Calculated properties

| Compound | Symmetry | Functional | Unit-cell volume [Å³] | Number of formula units Z |
|---|---|---|---|---|
| ZnBeTe2 | P-4m2, tetragonal | r2SCAN | 102.1 | 1 |